| Compound | Space group | System | Theory | Remark | Result |
|---|---|---|---|---|---|
| Au2Te2Se | C2/m | - | optB88-vdW | - | lowest q = 0 optical phonon frequency ν_opt (minus sign if imaginary) 16.44 cm-1 |
| α-quartz SiO2 | P3221 | interstitial H next to interstitial H | r2SCAN | the host may rearrange around H_i–H_i(-2) | ε(0/2−) − E_v 6.39 eV |
| TcP3 | Pnma | (201) surface, ending in P over P, P and P | r2SCAN | - | mean in-plane tensile surface stress 1.4 N/m |
| SrAl2Se2S2 | Cccm | at 600 K | r2SCAN+rVV10 | - | κ_ph 1.4 W/m-K; lattice thermal conductivity κ_l in the absence of isotopic disorder 1.4 W/m-K; lattice thermal conductivity including grain-boundary scattering (100 nm grains) 1.2 W/m-K; lattice thermal diffusivity α_L 0.89 mm²/s; heat capacity at constant volume (C_v) 1.61 MJ/(m³ K); specific-heat-weighted anharmonic phonon linewidth in percent of frequency 3.7 |
| Ca6Mg5Al2Si11O36 | P1 | - | r2SCAN | - | Al 3p PDOS per atom integrated over occupied states 0.7; barycentre of the filled part of the Al 3p band referenced to the valence band edge E_v -3.58 eV; Si 3p PDOS per atom integrated over occupied states 0.9; barycentre of the filled part of the Si 3p band referenced to the valence band edge E_v -4.40 eV; O 2p PDOS per atom integrated over occupied states 5.3; barycentre of the filled part of the O 2p band referenced to the valence band edge E_v -2.54 eV |
| sulvanite-type copper tantalum selenide | - | at 600 K | r2SCAN | - | κ_ph 2.6 W/m-K; lattice thermal conductivity κ_l in the absence of isotopic disorder 2.6 W/m-K; lattice thermal conductivity including grain-boundary scattering (100 nm grains) 1.6 W/m-K; lattice thermal diffusivity α_L 1.5 mm²/s; heat capacity at constant volume (C_v) 1.79 MJ/(m³ K); specific-heat-weighted anharmonic phonon linewidth in percent of frequency 5.5 |
| BiCrI6 | C2 | - | r2SCAN+U+rVV10 shifted to the HSE06 gap | - | computed blueshift of the absorption onset from the bandgap 0.28 eV; photon energy hν at the 10 per micron onset of direct absorption 2.32 eV; direct optical absorption coefficient α at λ = 589 nm 3.4 per μm; ideal solar cell efficiency for a 0.5 μm thick absorber with direct absorption only 19.1 % |
| C13H16Br2Zr | P-1 | - | r2SCAN+rVV10 | - | valence-band hole effective mass at an angle of 12° to c 4.2 m0; hole mass 11° off the (010) normal 8.4 m0; m* of holes at 24° from the normal to (100) 22 m0 |
| Si (001) with a GdB6 overlayer | - | - | r2SCAN | - | interface energy 1.31 J/m2 |
| LiMgCo3Sn3 | P-3m1 | - | r2SCAN | - | E_hull (compound itself excluded from the hull) 125 meV atom⁻¹; density of states at the Fermi level 0.41 per eV per atom |
| Al3TiN4(110) surface | Pm-3m | terminated by a half layer of Al2N2 over AlTiN2 | r2SCAN | - | out-of-plane displacement of outer aluminum atoms (positive away from the slab centre) -0.25 angstrom; out-of-plane displacement of outer nitrogen atoms (positive away from the slab centre) -0.05 angstrom |
| Ga4BAs3Sb2 | Cm | - | TASK | - | computed bandgap energy 1.0 eV |
| SrCd2P2 | P-3m1 | n-type conduction | r2SCAN + spin-orbit coupling | - | peak thermoelectric power factor per relaxation time at room temperature 12 ×10¹⁰ W/(m K² s); peak thermoelectric power factor per relaxation time at 600 K 39 ×10¹⁰ W/(m K² s); peak thermoelectric power factor per relaxation time at 900 K 72 ×10¹⁰ W/(m K² s) |
| HgIn2Se2Te2 | C2 | - | evGW0@r2SCAN | - | computed smallest valence-to-conduction band gap at the same k-point 1.354 eV |
| AgSc5S8 | F-43m | - | HSE06 with spin-orbit coupling | - | computed bandgap energy 2.4 eV |
| Hg2GeSiAs4 | I-4 | -1% uniaxial strain along [001] | PET-OMat-S (machine-learned potential) | - | elastic strain energy 0.317 meV atom⁻¹; uniaxial tensile stress (negative in compression) -0.401 GPa |
| monoclinic Ba2BiTaO6 | - | - | r2SCAN | - | Ta 5d PDOS per atom integrated over occupied states 2.4; barycentre of the filled part of the Ta 5d band referenced to the valence band edge E_v -4.35 eV; O 2p PDOS per atom integrated over occupied states 5.1; barycentre of the filled part of the O 2p band referenced to the valence band edge E_v -2.93 eV |
| Al2CO (aluminum monoxycarbide) | R-3m | - | PBEsol | without LO-TO splitting | highest phonon wavenumber at q = 0 (without LO–TO splitting) 759 cm-1 |
| ZnPtF6 | R-3 | positive charge carriers (holes) | HSE06 + spin-orbit coupling | The holes are so heavy that they may hop rather than move in bands, which the calculation assumes | peak thermoelectric power factor per relaxation time at room temperature 9.6 ×10¹⁰ W/(m K² s); peak thermoelectric power factor per relaxation time at 600 K 6.3 ×10¹⁰ W/(m K² s); peak thermoelectric power factor per relaxation time at 900 K 4.5 ×10¹⁰ W/(m K² s) |
| PtPdNi2Si2 | P3m1 | - | PET-OMat-S (machine-learned potential) | - | ΔH_f -0.5 eV atom⁻¹ |
| Rb2AsBr5 | I4mm | - | r2SCAN+rVV10 | - | ⟨V_Bader⟩(Rb) 29.0 Å3; ⟨V_Bader⟩(As) 18.8 Å3; ⟨V_Bader⟩(Br) 38.3 Å3 |
| a-Sb–Te (10 at.% Sb and 90 at.% Te) | - | - | r2SCAN+rVV10 | - | tensile modulus 20.105 GPa; mean coordination number (MCN) 2.388; formation energy per atom 0.092 eV atom⁻¹ |
| CaGeS2 | Pmn21 | - | r2SCAN | - | electron DOS mass m_de 2.0 m0; effective density of states in the conduction band at room temperature 7.1e+19 per cm³; splitting between the lowest and second-lowest conduction bands 0.00 eV; m_h 0.47 m0; m*_DOS,h 1.4 m0; N_V (300 K) 4.4e+19 per cm³ |
| NaAmNb4O12 | I4/mmm | - | r2SCAN | - | O 2p PDOS per atom integrated over occupied states 4.9; barycentre of the filled part of the O 2p band referenced to the valence band edge E_v -3.71 eV |